We ran SG4 on orthorhombic Cu₂HgSnTe₄ [Fmm2] and found that its unit-cell volume (32 atoms) is 941.1 Å³. When cubic CuHg₃ [Fm3̄m] is calculated with DFT-PBEsol, the volume of the conventional unit cell (16 atoms) is 308.8 Å³. We ran DFT (r2SCAN) on monoclinic Pd₅Te₆ [C2/m] and found that its volume of the unit cell (Z = 2) is 523.6 Å³ and its volume per atom is 23.80 Å³. We ran DFT (r2SCAN) on tetragonal Ru₂Pt₃Ag [P4/mmm] and found that its unit-cell volume (Z = 1) is 89.83 Å³ and its volume per atom is 14.97 Å³. We ran r²SCAN+rVV10+SOC on rhombohedral Na₂SrGeBr₆ [R3] and found that its volume of the unit cell (hexagonal axes) is 925.6 Å³ and its number of atoms in the cell is 30. We ran HSE06+D3(BJ) on rhombohedral Ca₃Sb₂S₄Te₂ [R3̄m] and found that its cell volume (hexagonal axes) is 818.1 Å³ and its number of formula units Z is 3. When orthorhombic Tl₂H₂I₃Br [Fmm2] is calculated with DFT-PBEsol, the unit-cell volume is 979.2 Å³ and the number of formula units Z is 4. We ran r²SCAN+rVV10 on tetragonal Sr₄SbAsO [I4mm] and found that its unit cell volume is 404.9 Å³ and its number of formula units Z is 2. We ran revPBE on tetragonal NbWC [P4/nmm] and found that its unit cell volume is 79.86 Å³ and its number of formula units Z is 2. We ran DFT (r2SCAN) on trigonal Mo₂Zn₉Ga₃ [P3̄m1] and found that its conventional cell volume is 221.1 Å³, its number of atoms in the cell is 14 and its volume per atom is 15.79 Å³. We ran PET-MAD-S 1.6 (machine-learned potential) on LiBeAs [P63mc] and found that its volume of the conventional unit cell (6 atoms) is 80.27 Å³ and its volume per atom is 13.38 Å³. When tetragonal TaIr₂Cu [I4/mmm] is calculated with DFT (r2SCAN), the volume of the conventional unit cell is 115.6 Å³ and the number of formula units Z is 2. When orthorhombic Hf₂SnO [Fdd2] is calculated with MS-PBEl, the unit-cell volume is 576.4 Å³, the number of formula units Z is 8 and the volume per atom is 18.01 Å³. When cubic BaSnO₃ [Pm3̄m] is calculated with AM05, the unit cell volume (Z = 1) is 72.05 Å³. We ran rev-vdW-DF2 on A15 Ta and found that its conventional cell volume (8 atoms) is 147.2 Å³ and its volume per atom is 18.40 Å³. When tetragonal MnNiPdAu [I4̄m2] is calculated with DFT (r2SCAN), the cell volume V is 115.0 Å³, the number of formula units Z is 2 and the volume per atom is 14.37 Å³.